Calculated properties

Compound	Space group	Theory	Result
Ni2CuAl4	I4/mmm	DFT-HSE06	volume of the unit cell (Z = 2) 189.6 Å³
lithium chromium titanate	Imma	rigid-ion Morse (force field)	volume of the conventional unit cell 297.5 Å³; number of formula units Z 4
Ba2Y2Ge2O	I4/mmm	DFT-r2SCAN	unit-cell volume 386.5 Å³; number of atoms in the cell 14
ZrTa2	Fd-3m	DFT-PBEsol	volume of the unit cell 472.0 Å³; number of atoms in the cell 24
AlP	P42/mnm	GFN1-xTB (tight binding)	conventional cell volume 180.1 Å³; number of formula units Z 4; volume per atom 22.52 Å³
MgTlAlTe4	I-4	PBE0	volume of the unit cell (Z = 2) 480.6 Å³; volume per atom 34.33 Å³
ordered Cs0.5K2.5Sb	P3m1	PET-OMAD-S (machine-learned potential)	volume of the unit cell (8 atoms) 347.9 Å³
iron telluride	Cmcm	DFT-PBEsol	volume of the conventional unit cell 133.8 Å³; number of formula units Z 4
La4RhPTe2	P2/m	r2SCAN+rVV10	unit cell volume 243.7 Å³; number of formula units Z 1
TiSnTe	P3m1	MACE-MPA-0 (machine-learned potential)	volume of the unit cell 71.68 Å³; number of atoms in the cell 3
LaAu2Bi	P63/mmc	DFT-r2SCAN	conventional cell volume 203.0 Å³; number of formula units Z 2
GaAl2P2As	P3m1	PET-OMat-S (machine-learned potential)	cell volume (Z = 1) 130.4 Å³; volume per atom 21.74 Å³
Pb2SeTe	P3m1	DFT-PBE	unit-cell volume 163.8 Å³; number of formula units Z 1
BaSnHgO2Cl2	Cm	MACE-MPA-0 (machine-learned potential)	unit cell volume (Z = 2) 338.2 Å³; volume per atom 24.16 Å³
Zr6CO2	P-31m	DFT-r2SCAN	unit cell volume 146.2 Å³; number of atoms in the cell 9
LiRuF6	P312	SevenNet-0 (machine-learned potential)	unit cell volume 104.3 Å³; number of formula units Z 1; volume per atom 13.03 Å³